Simulation summary

* orthorhombic Sr₇SnN₆ (No. 60): r²SCAN energy above the ground-state hull 28 meV/atom, energy of cohesion 3.87 eV atom⁻¹, density ρ 4.92 g/cc, spin-orbit-corrected formation energy per atom -0.685 eV atom⁻¹
* monoclinic BaCeAcN₃ (No. 11): r²SCAN energy above the ground-state hull 21 meV/atom, energy of cohesion 5.24 eV atom⁻¹, density ρ 7.57 g/cc, spin-orbit-corrected formation energy per atom -1.266 eV atom⁻¹
* La4N2Te2Se (C2/m): r²SCAN+rVV10 energy above the ground-state hull 5 meV/atom, energy of cohesion 5.80 eV atom⁻¹, density ρ 6.21 g/cc, spin-orbit-corrected formation energy per atom -1.996 eV atom⁻¹
* HgInPSe (R3m): r²SCAN+rVV10 energy above the ground-state hull 29 meV/atom, energy of cohesion 2.72 eV atom⁻¹, density ρ 6.54 g/cc, spin-orbit-corrected formation energy per atom -0.321 eV atom⁻¹
* monoclinic Ag₂HfF₆ (No. 15): r²SCAN energy above the ground-state hull 0.0 meV/atom, energy of cohesion 4.74 eV atom⁻¹, density ρ 7.21 g/cc, spin-orbit-corrected formation energy per atom -2.809 eV atom⁻¹
* triclinic C₂H₈Cl₂N₄O₂Zn (No. 2): r²SCAN+rVV10 energy above the ground-state hull 25 meV/atom, energy of cohesion 4.06 eV atom⁻¹, density ρ 2.05 g/cc
* trigonal RbCeNiF₆ (No. 163): r²SCAN+U energy above the ground-state hull 132 meV/atom, density ρ 3.84 g/cc
* monoclinic C₁₁H₁₉NO₆ (No. 4): r²SCAN+rVV10 energy above the ground-state hull 153 meV/atom, energy of cohesion 4.53 eV atom⁻¹, density ρ 1.42 g/cc
* triclinic C₁₆H₂₈N₂O₁₀PtS₄ (No. 2): r²SCAN+rVV10 energy above the ground-state hull 131 meV/atom, energy of cohesion 4.51 eV atom⁻¹, density ρ 2.11 g/cc, spin-orbit-corrected formation energy per atom -0.484 eV atom⁻¹
* KTmTe2 (R-3m): r²SCAN+rVV10 (remark: 4f levels left out) energy above the ground-state hull 0.0 meV/atom, density ρ 5.65 g/cc, spin-orbit-corrected formation energy per atom -1.615 eV atom⁻¹
* monoclinic Na₂PaPo₃ (No. 12): r²SCAN+rVV10 energy above the ground-state hull 0.0 meV/atom, energy of cohesion 3.63 eV atom⁻¹, density ρ 7.25 g/cc, spin-orbit-corrected formation energy per atom -0.810 eV atom⁻¹
* orthorhombic ordered W₀.₅Mo₀.₅Te₂ (No. 35): r²SCAN+rVV10 energy above the ground-state hull 25 meV/atom, energy of cohesion 4.25 eV atom⁻¹, density ρ 8.31 g/cc, spin-orbit-corrected formation energy per atom -0.167 eV atom⁻¹
* monoclinic RbPbSbO₄ (No. 11): r²SCAN energy above the ground-state hull 140 meV/atom, energy of cohesion 3.96 eV atom⁻¹, density ρ 5.24 g/cc, spin-orbit-corrected formation energy per atom -1.419 eV atom⁻¹
* gamma-MgH2 (Pbcn): r²SCAN energy above the ground-state hull 0.0 meV/atom, energy of cohesion 2.39 eV atom⁻¹, density ρ 1.48 g/cc; vs experimental value: MgH2 (P42/mnm): cohesive energy = 658.3 kJ/mol (298 K); MgH2 (tetragonal, P42/mnm): density = 1.45 g/cm³ (298 K)
* K3Tl3CoO8 (R-3m): r²SCAN energy above the ground-state hull 71 meV/atom, energy of cohesion 3.54 eV atom⁻¹, density ρ 6.52 g/cc, spin-orbit-corrected formation energy per atom -1.107 eV atom⁻¹
* rhombohedral RbTl₂Np₃O₁₂ (No. 166): r²SCAN energy above the ground-state hull 71 meV/atom, energy of cohesion 5.24 eV atom⁻¹, density ρ 7.21 g/cc, spin-orbit-corrected formation energy per atom -2.374 eV atom⁻¹
* monoclinic Na₂Sc₂TeS₆ (No. 12): r²SCAN energy above the ground-state hull 34 meV/atom, energy of cohesion 4.18 eV atom⁻¹, density ρ 3.05 g/cc, spin-orbit-corrected formation energy per atom -1.429 eV atom⁻¹
* orthorhombic K₂AsH (No. 63): r²SCAN+rVV10 energy above the ground-state hull 0.0 meV/atom, energy of cohesion 2.29 eV atom⁻¹, density ρ 2.08 g/cc
* BaCa(CO3)2 (C2/c): r²SCAN energy above the ground-state hull 10 meV/atom, energy of cohesion 6.07 eV atom⁻¹, density ρ 3.67 g/cc; vs experimental value: BaCa(CO3)2 (barytocalcite, P21/m): density = 3.66 g/cm³
* C13H15N3O3 (Cc): r²SCAN+rVV10 energy above the ground-state hull 141 meV/atom, energy of cohesion 4.93 eV atom⁻¹, density ρ 1.49 g/cc
* C14H11ClN4O2S (P-1): r²SCAN+rVV10 energy above the ground-state hull 272 meV/atom, energy of cohesion 5.05 eV atom⁻¹, density ρ 1.64 g/cc
* rhombohedral HgMnBr₄ (No. 166): r²SCAN+U+rVV10 energy above the ground-state hull 15 meV/atom, density ρ 5.65 g/cc, spin-orbit-corrected formation energy per atom -0.879 eV atom⁻¹
* C16H13BrN4O4S (P-1): r²SCAN+rVV10 energy above the ground-state hull 392 meV/atom, energy of cohesion 4.91 eV atom⁻¹, density ρ 1.78 g/cc
* triclinic C₄H₉N₃O₆ (No. 1): r²SCAN+rVV10 energy above the ground-state hull 282 meV/atom, energy of cohesion 4.36 eV atom⁻¹, density ρ 1.64 g/cc